| formula | symmetry | case | functional | remark | result | experimental value |
|---|---|---|---|---|---|---|
| CsCl-type rhodium aluminide | - | - | WC | - | electronic density of states near the Fermi level (within about 0.2 eV) 0.270 states/eV per atom; mean carrier speed at the Fermi energy 5.150 10⁵ m/s | - |
| TiNi2Sn | Fm-3m | - | LDA | - | electronic density of states near the Fermi level (within about 0.2 eV) 0.625 states/eV per atom; mean carrier speed at the Fermi energy 3.203 10⁵ m/s | - |
| PtTe | - | 2D form, two monolayers in the same orientation, tellurium above tellurium | rev-vdW-DF2 | - | electronic density of states near the Fermi level (within about 0.2 eV) 0.559 states/eV per atom; bilayer binding energy 0.346 J/m2 | - |
| A15 PtV3 | - | - | revPBE | - | electronic density of states near the Fermi level (within about 0.2 eV) 1.375 states/eV per atom | - |
| V3HfC4 | C2/m, No. 12 | cell parameters taken from HfTi3C4 | revPBE | - | electronic density of states near the Fermi level (within about 0.2 eV) 0.575 states/eV per atom | - |
| CsCl-type RhIn | Pm-3m | - | LDA | - | electronic density of states near the Fermi level (within about 0.2 eV) 0.559 states/eV per atom; mean carrier speed at the Fermi energy 4.077 10⁵ m/s | - |
| rhombohedral Sb | R-3m | -2% biaxial strain in the (0001) plane | vdW-DF-cx | doubtful: the k-mesh, or the interpolation on it, may be too coarse | electronic density of states near the Fermi level (within about 0.2 eV) 0.124 states/eV per atom | - |
| beryllium | P63/mmc, No. 194 | - | r2SCAN | - | electronic density of states near the Fermi level (within about 0.2 eV) 0.056 states/eV per atom; free-carrier plasma energy averaged over all directions 5.903 eV; intraband plasma energy for polarisation parallel to the basal plane 6.323 eV; Drude plasma frequency for light polarized along c 4.955 eV; direction-averaged ρλ 19.06 10⁻¹⁶ Ω m²; resistivity–mean free path product in the basal plane 17.02 10⁻¹⁶ Ω m² | - |
| AlCuAg2 | I-4m2, No. 119 | - | PBE+D3 | - | electronic density of states near the Fermi level (within about 0.2 eV) 0.298 states/eV per atom | - |
| hcp rhenium | - | under 2 GPa pressure | LDA (VWN) | - | electronic density of states near the Fermi level (within about 0.2 eV) 0.849 states/eV per atom; mean carrier speed at the Fermi energy 5.631 10⁵ m/s | - |
| nickeline (nickel monoarsenide) | P63/mmc, No. 194 | - | PBEsol | - | electronic density of states near the Fermi level (within about 0.2 eV) 0.552 states/eV per atom; mean carrier speed at the Fermi energy 5.789 10⁵ m/s; free-carrier plasma energy averaged over all directions 6.484 eV; intraband plasma energy for polarisation parallel to the basal plane 6.429 eV; Drude plasma frequency for light polarized along c 6.594 eV; direction-averaged ρλ 8.206 10⁻¹⁶ Ω m² | - |
| shandite-type Ni3Sn2S2 | R-3m | -0.75% biaxial strain in the (0001) plane | LDA | - | electronic density of states near the Fermi level (within about 0.2 eV) 0.512 states/eV per atom; elastic strain energy 0.927 meV/atom; average in-plane normal stress (+ tensile, − compressive) -1.201 GPa | - |
| Ag3LaB2 | P6/mmm, No. 191 | cell parameters taken from LaRh3B2 | PBEsol | - | electronic density of states near the Fermi level (within about 0.2 eV) 0.469 states/eV per atom; free-carrier plasma energy averaged over all directions 5.663 eV; intraband plasma energy for polarisation parallel to the basal plane 5.487 eV; Drude plasma frequency for light polarized along c 5.999 eV; direction-averaged ρλ 9.451 10⁻¹⁶ Ω m²; resistivity–mean free path product in the basal plane 10.47 10⁻¹⁶ Ω m² | - |
| TiAg | I41/amd, No. 141 | - | PBEsol | - | electronic density of states near the Fermi level (within about 0.2 eV) 1.014 states/eV per atom; mean carrier speed at the Fermi energy 2.515 10⁵ m/s; spin polarization near E_F 53.13 %; largest atomic spin magnetic moment 1.043 μB; free-carrier plasma energy averaged over all directions 3.918 eV; intraband plasma energy for polarisation parallel to the basal plane 3.814 eV | - |
| hcp metallic silver | - | under biaxial strain of +0.5% in the (0001) plane | PBE | - | electronic density of states near the Fermi level (within about 0.2 eV) 0.294 states/eV per atom; mean carrier speed at the Fermi energy 13.05 10⁵ m/s; free-carrier plasma energy averaged over all directions 8.852 eV; intraband plasma energy for polarisation parallel to the basal plane 8.829 eV; Drude plasma frequency for light polarized along c 8.899 eV; direction-averaged ρλ 8.646 10⁻¹⁶ Ω m² | unstrained Ag (Fm-3m): plasma energy 9 eV (approximate, Drude plasma energy), plasma energy 9.2 eV (Drude fit with constant interband permittivity) |
| B2 CuPd | - | under 10 GPa pressure | PBE | doubtful | electronic density of states near the Fermi level (within about 0.2 eV) 0.652 states/eV per atom | - |
| rock-salt zirconium(III) nitride | Fm-3m, No. 225 | +3.6% biaxial (001) strain at constant perpendicular cell length | LDA+SOC | - | electronic density of states near the Fermi level (within about 0.2 eV) 0.352 states/eV per atom; mean carrier speed at the Fermi energy 9.662 10⁵ m/s | - |
| Cu2CoMo | P4mm, No. 99 | - | PBE | - | electronic density of states near the Fermi level (within about 0.2 eV) 0.732 states/eV per atom; mean carrier speed at the Fermi energy 3.178 10⁵ m/s | - |
| Al2CuCo | Fm-3m, No. 225 | - | PW91 | - | electronic density of states near the Fermi level (within about 0.2 eV) 0.512 states/eV per atom; mean carrier speed at the Fermi energy 5.579 10⁵ m/s | - |
| zirconium dialuminide | P6/mmm, No. 191 | - | SCAN | doubtful | electronic density of states near the Fermi level (within about 0.2 eV) 0.370 states/eV per atom | - |
| D022 NbAl3 | I4/mmm | - | WC | - | electronic density of states near the Fermi level (within about 0.2 eV) 0.163 states/eV per atom; mean carrier speed at the Fermi energy 2.927 10⁵ m/s | - |
| ZnNa2Ge | F-43m, No. 216 | - | LDA (VWN) | - | electronic density of states near the Fermi level (within about 0.2 eV) 0.088 states/eV per atom | - |
| alpha-calcium metal | - | +4.5% shear deformation between [001] and [110] | PBEsol | - | electronic density of states near the Fermi level (within about 0.2 eV) 1.209 states/eV per atom; free-carrier plasma energy averaged over all directions 3.921 eV; direction-averaged ρλ 14.06 10⁻¹⁶ Ω m²; elastic strain energy 3.590 meV/atom; shearing stress 0.683 GPa | - |
| B2 PtSc | - | - | r2SCAN | - | electronic density of states near the Fermi level (within about 0.2 eV) 0.522 states/eV per atom; mean carrier speed at the Fermi energy 8.356 10⁵ m/s | - |
| fcc elemental lead | - | - | MS2 | - | electronic density of states near the Fermi level (within about 0.2 eV) 0.489 states/eV per atom; mean carrier speed at the Fermi energy 14.49 10⁵ m/s | - |
| Ti2ZrC3 | P-3m1, No. 164 | - | r2SCAN+rVV10 | - | electronic density of states near the Fermi level (within about 0.2 eV) 0.133 states/eV per atom | - |
| HfNb2CN2 | P-3m1 | - | PBE | - | electronic density of states near the Fermi level (within about 0.2 eV) 0.380 states/eV per atom | - |
| TiPtSe2Te2 | - | sheet, +4% uniaxial strain along a shortest lattice vector, other dimensions held | LDA | - | electronic density of states near the Fermi level (within about 0.2 eV) 0.234 states/eV per atom | - |
| B2 AgMg | - | under biaxial strain of +4.5% in the (001) plane | r2SCAN | - | electronic density of states near the Fermi level (within about 0.2 eV) 0.279 states/eV per atom; mean carrier speed at the Fermi energy 12.95 10⁵ m/s; free-carrier plasma energy averaged over all directions 8.517 eV; intraband plasma energy for polarisation parallel to the basal plane 8.540 eV; Drude plasma frequency for light polarized along c 8.472 eV; direction-averaged ρλ 9.386 10⁻¹⁶ Ω m² | - |
| GaInAg2 | P4/mmm, No. 123 | cell parameters taken from Ag2InSn | PBEsol | - | electronic density of states near the Fermi level (within about 0.2 eV) 0.359 states/eV per atom; mean carrier speed at the Fermi energy 11.28 10⁵ m/s; free-carrier plasma energy averaged over all directions 8.435 eV; intraband plasma energy for polarisation parallel to the basal plane 8.587 eV; Drude plasma frequency for light polarized along c 8.123 eV; direction-averaged ρλ 8.656 10⁻¹⁶ Ω m² | - |
| elemental tantalum | Im-3m, No. 229 | under biaxial strain of +1.5% in the (001) plane | optB88-vdW | - | electronic density of states near the Fermi level (within about 0.2 eV) 1.393 states/eV per atom; mean carrier speed at the Fermi energy 5.744 10⁵ m/s; elastic strain energy 5.337 meV/atom; average in-plane normal stress (+ tensile, − compressive) 3.055 GPa | - |
| MoTaS4 | P-6m2, No. 187 | under biaxial strain of -1.5% in the (0001) plane | PBE+D3(BJ) | - | electronic density of states near the Fermi level (within about 0.2 eV) 0.385 states/eV per atom; elastic strain energy 7.436 meV/atom; average in-plane normal stress (+ tensile, − compressive) -4.309 GPa | - |